r2SCAN meta-GGA gives orthorhombic ordered PbGe0.25Sn0.75 (Cmm2, no. 35) (uniaxial [001] strain of +2.4%) a density of states within about 0.2 eV of the Fermi level of 0.177 states/eV per atom, an energy relative to the unstrained cell of 2.062 meV/atom and a uniaxial stress, positive in tension of 0.705 GPa.
OFR2 gives tetragonal TaMo5Ir2 (P-4m2, no. 115) a density of states within about 0.2 eV of the Fermi level of 1.091 states/eV per atom.
r²SCAN+SOC gives Hf2GaC (R3m) (at 4 GPa) (remark: doubtful: the average over energy may be far from the value at the Fermi level itself, and can even change the other way) a density of states within about 0.2 eV of the Fermi level of 0.244 states/eV per atom.
r2SCAN meta-GGA predicts that tetragonal FrAgCuPo2 (I-4m2, no. 119) has a density of states within about 0.2 eV of the Fermi level of 0.434 states/eV per atom.
HSEsol+SOC gives a (10-10) film of Ca3IrAl3Si2 (about 12 Å thick (on the ordered crystal's own axes), with Ba for the outermost Ca) a density of states within about 0.2 eV of the Fermi level of 0.410 states/eV per atom.
r2SCAN meta-GGA predicts that a (10-10) film of CaHgSn (about 8 Å thick, with Ag for the outermost Hg) has a density of states within about 0.2 eV of the Fermi level of 0.530 states/eV per atom.
r2SCAN meta-GGA gives rhombohedral Co2RuSi2 (R3m, no. 160) a density of states within about 0.2 eV of the Fermi level of 0.414 states/eV per atom, a spin polarisation near the Fermi level of -22.30 % and a largest spin moment on one atom of 0.932 μB.
r²SCAN+D3(BJ)-ATM+SOC predicts that the tetragonal W5RuIr4(101) surface (P4/mmm, no. 123) (10.9 Å slab) has a density of states within about 0.2 eV of the Fermi level of 0.761 states/eV per atom.
r²SCAN-L predicts that tetragonal CdPd5As (P4/mmm, no. 123) has a density of states within about 0.2 eV of the Fermi level of 0.350 states/eV per atom.
r²SCAN+SOC predicts that the tetragonal Hf5RhSb2(101) surface (I4/mcm, no. 140) (12.2 Å slab) has a density of states within about 0.2 eV of the Fermi level of 0.874 states/eV per atom.
OFR2 gives a (100)-oriented slab of Co2PtSi2 (thickness ≈ 13 Å, indices referred to the ordered cell) a density of states within about 0.2 eV of the Fermi level of 0.741 states/eV per atom.
HSE06 hybrid DFT predicts that tetragonal TaV2Mo5 (I4/mmm, no. 139) has a density of states within about 0.2 eV of the Fermi level of 0.425 states/eV per atom.
DFT (PBEsol) gives monoclinic Y2Mn2CSi2 (C2/m, no. 12) (in the ferromagnetic phase) a density of states within about 0.2 eV of the Fermi level of 0.699 states/eV per atom, a spin polarisation near the Fermi level of -10.70 % and a largest spin moment on one atom of 0.506 μB.
DFT-LDA gives orthorhombic TaPd2 (Immm, no. 71) a density of states within about 0.2 eV of the Fermi level of 0.591 states/eV per atom and a mean Fermi velocity of 5.107 10⁵ m/s.
r²SCAN+D3(BJ) gives Ti2AlN MAX phase (+1% isotropic strain within the (0001) plane) a density of states within about 0.2 eV of the Fermi level of 0.446 states/eV per atom, an energy relative to the unstrained cell of 2.803 meV/atom and a mean in-plane stress, positive in tension of 3.518 GPa.
WC predicts that CaSc2Au3 (P4/mmm) has a density of states within about 0.2 eV of the Fermi level of 0.687 states/eV per atom.
r2SCAN meta-GGA predicts that Sr2IrCd (Cm) (+0.75% biaxial strain in the (001) plane) has a density of states within about 0.2 eV of the Fermi level of 0.691 states/eV per atom, a mean Fermi velocity of 4.206 10⁵ m/s, an energy relative to the unstrained cell of 1.312 meV/atom and a mean in-plane stress, positive in tension of 0.784 GPa.
WC gives ZrCoNiSi2 (I-4m2) a density of states within about 0.2 eV of the Fermi level of 0.738 states/eV per atom, a spin polarisation near the Fermi level of 3.14 % and a largest spin moment on one atom of 0.339 μB.
DFT-LDA predicts that tetragonal Mn2Fe2PtNi3 (I4mm, no. 107) has a density of states within about 0.2 eV of the Fermi level of 1.333 states/eV per atom, a spin polarisation near the Fermi level of 27.33 % and a largest spin moment on one atom of 2.378 μB.
r2SCAN meta-GGA predicts that rhombohedral Sc4Pd2AgIn (R-3m, no. 166) (-0.5% isotropic strain within the (11-20) plane) has a density of states within about 0.2 eV of the Fermi level of 0.627 states/eV per atom, an energy relative to the unstrained cell of 0.499 meV/atom and a mean in-plane stress, positive in tension of -0.733 GPa.
HSE06 hybrid DFT gives Fe3PtNi4 (C2/m) (-4.5% biaxial strain in the (010) plane, other dimensions held) a density of states within about 0.2 eV of the Fermi level of 0.242 states/eV per atom, a spin polarisation near the Fermi level of -23.81 % and a largest spin moment on one atom of 3.282 μB.
rev-vdW-DF2 predicts that Hf3TaP4 (P3m1) has a density of states within about 0.2 eV of the Fermi level of 0.322 states/eV per atom.
HSE06 hybrid DFT predicts that tetragonal SrCoCu2O4 (P4/mmm, no. 123) (remark: doubtful: the cells may be in different spin or electronic states, so their differences needn't come from the stated change) has a density of states within about 0.2 eV of the Fermi level of 0.179 states/eV per atom, a spin polarisation near the Fermi level of 36.61 % and a largest spin moment on one atom of 2.031 μB.
PBEsol+SOC predicts that tetragonal FePd8 (I4/mmm, no. 139) has a density of states within about 0.2 eV of the Fermi level of 1.064 states/eV per atom, a largest spin moment on one atom of 3.282 μB and a largest orbital moment on one atom, in size of 0.056 μB.
MS0 predicts that trigonal Pt3TeSSe4 (P3m1, no. 156) (+1% isotropic strain within the (0001) plane) has a density of states within about 0.2 eV of the Fermi level of 0.243 states/eV per atom.
HSE06 hybrid DFT predicts that cubic TaZr3C4 (Pm-3m, no. 221) has a density of states within about 0.2 eV of the Fermi level of 0.151 states/eV per atom.
LDA (VWN) predicts that trigonal NiIn2SnBi (P3m1, no. 156) has a density of states within about 0.2 eV of the Fermi level of 0.508 states/eV per atom.
rev-vdW-DF2 gives Ta2Si (I4/mcm) a density of states within about 0.2 eV of the Fermi level of 0.556 states/eV per atom.
DFT-LDA predicts that rock salt InP has a density of states within about 0.2 eV of the Fermi level of 0.554 states/eV per atom, a mean Fermi velocity of 7.558 10⁵ m/s, a shear modulus (Hill average) of 43.32 GPa, a Young's modulus (Hill average) of 112.0 GPa, an elastic constant C11 of 184.4 GPa and an elastic constant C12 of 42.37 GPa. In the lab, InP (F-43m) shows a shear modulus of 34 GPa and a Young's modulus of 86 GPa.
r2SCAN meta-GGA predicts that tetragonal CdY2Ag (P4/mmm, no. 123) (-2.4% isotropic strain within the (001) plane) has a density of states within about 0.2 eV of the Fermi level of 0.713 states/eV per atom, a mean Fermi velocity of 3.976 10⁵ m/s, an energy relative to the unstrained cell of 4.242 meV/atom and a mean in-plane stress, positive in tension of -1.275 GPa.
HSE12s predicts that tetragonal Pd2CuAl3 (P4/mmm, no. 123) has a density of states within about 0.2 eV of the Fermi level of 0.231 states/eV per atom.
r2SCAN meta-GGA predicts that orthorhombic TiMo2 (Cmmm, no. 65) has a density of states within about 0.2 eV of the Fermi level of 1.094 states/eV per atom.